Within HSE06, monoclinic V₁₅WP₆₄ in C2 is found to have a calculated energy band gap of 0.92 eV.
tetragonal GaSnBi₂ in P4/mmm was studied in r2SCAN+rVV10, where its C_abs/V of a small sphere in water (400–700 nm) equals 6.7 μm²/μm³ and its C_abs/V of a small sphere in water (700–1350 nm) equals 2.1 μm²/μm³.
Within r2SCAN+rVV10, C3H8NO5P in P21/c is found to have an avg. Bader charge (C) of 0.55 e, an avg. Bader charge (H) of 0.35 e, an avg. Bader charge (P) of 3.68 e, an avg. Bader charge (O) of -1.40 e and an avg. Bader charge (N) of -1.14 e.
The H vacancy (V(H)) in triclinic C₁₅H₁₃ClN₂O₂S in P1̄ (site 2i at 0.37 0.48 0.38) was studied in HSE06 (remark: further charges may be stable), where its acceptor ionization energy (−1/0) equals 1.03 eV and its (−1/0) charge transition level below the CBM equals 2.03 eV.
Ti2Pt2Ag in P4/mbm was studied in r2SCAN, where its unscreened plasma frequency equals 3.63 eV, its √⟨v_F²⟩ equals 3.69 ×10⁵ m/s, its product of resistivity and mean free path equals 15.3 ×10⁻¹⁶ Ω m², its minimum plasma frequency equals 3.39 eV, its largest principal plasma frequency equals 4.05 eV and its best-axis ρλ equals 10.3 ×10⁻¹⁶ Ω m².
Within r2SCAN, monoclinic Li₃PaU₂Se₆ in C2/m is found to have a N(EF) including spin-orbit coupling of 0.38 per eV per atom.
Within r2SCAN, La3Pd2O6 in I4/mmm is found to have an elastic shear modulus of 47 GPa and an elastic modulus (E) of 127 GPa.
Within r2SCAN, cubic Nb₂AlMo in Fm3̄m is found to have a volume per atom of 16.8 Å³/atom.
Within r2SCAN+U, Mg3FeO4 in C2/m is found to have a magnetic moment of 0.00 μB/atom.
Within the study of a defect (r2SCAN, against HSE06's band edges), Ni on Cu's site in Cu6Mg3As4S12 in R3 is found to have a mid-gap defect formation energy in the most favourable chemical-potential limit of 0.56 eV.
rhombohedral Pd₂Te₃ in R3̄m was studied in r2SCAN+rVV10, where its unscreened plasma frequency equals 6.47 eV, its √⟨v_F²⟩ equals 8.49 ×10⁵ m/s, its product of resistivity and mean free path equals 10.3 ×10⁻¹⁶ Ω m², its minimum plasma frequency equals 6.15 eV, its largest principal plasma frequency equals 6.63 eV and its best-axis ρλ equals 9.97 ×10⁻¹⁶ Ω m².
Within r2SCAN, tetragonal Y₄Ru₃Pd in P4/mmm is found to have a formation energy from the elements of -0.48 eV per atom.
orthorhombic Ti₂Pd₂Au in Cmcm was studied in r2SCAN (remark: the magnetic order is undecided), where its largest atomic magnetic moment equals 0.16 Bohr magnetons, its saturation magnetisation μ_0M_s equals 0.00 T, its abs(P(EF)) equals 0.00 % and its ferromagnetic stabilization energy relative to the lowest competing magnetic order equals -4 meV per magnetic atom.
Within r2SCAN, orthorhombic CrPd₁₄As in Amm2 is found to have a saturation magnetisation μ_0M_s of 0.11 T and a spin polarization ratio at the Fermi level of 29 %.
Within vdW-DF-cx, orthorhombic Y₂VCo₂ in Immm is found to have a calculated energy band gap of 0.00 eV.
Within r2SCAN, Cd3Mg2S3Te2 in I-4m2 (remark: without LO-TO splitting) is found to have an ω_max(Γ) of 328 cm-1.
monoclinic CsRbVS₃ in C2/m (at 300 K) was studied in r2SCAN+rVV10, where its median heat-carrier MFP equals 17 nm, its median phonon group velocity (heat-carrying modes) equals 1.9 km/s and its median τph (heat carriers) equals 8.2 ps.
Within r2SCAN, rhombohedral Nb₃V₃Ir₂ in R32 is found to have a resistivity–mean free path product along the worst axis of 14.2 ×10⁻¹⁶ Ω m².
triclinic CoAuF₆ in P1̄ (at 300 K) was studied in r2SCAN+U+rVV10, where its median heat-carrier MFP equals 12 nm, its median phonon group velocity (heat-carrying modes) equals 2.3 km/s and its median τph (heat carriers) equals 5.0 ps.
tetragonal Ga₂AlP₂As in I4̄m2 was studied in LDA (remark: doubtful), where its effective mass of electrons equals 0.35 m_e.
NbCoP in Pnma was studied in r2SCAN, where its volume per atom equals 12.7 Å³/atom.
Within HSE06, K on Ba's site in Ba2Si3O8 in P21/c (site 4e at 0.08 0.23 0.11) (remark: further charges may be stable) is found to have an acceptor ionization energy (−1/0) of 0.95 eV and a (−1/0) charge transition level below the CBM of 5.35 eV.
Within r2SCAN, CaAg2In in P63/mmc is found to have a spectral width of the hyperbolic regime of 0.00 eV and an average interband ε₂ between 800 and 2500 nm of 37.
The (100) face of orthorhombic MgIrP in Pnma (9.5 Å film) was studied in LDA, where its calculated energy band gap equals 0.00 eV.